Calculated properties

Measurements on Al2MgO4 (Fd-3m) find a cohesive energy of 6.101 eV per atom. Measurements on Al2MgO4 (spinel, Fd-3m) find a density of 3581 kg/m³. According to DFT (r2SCAN), Al2MgO4 [P3m1] has an energy above hull of 9 meV/atom, a cohesive energy of 6.14 eV/atom and a density of 3.58 g/cm³.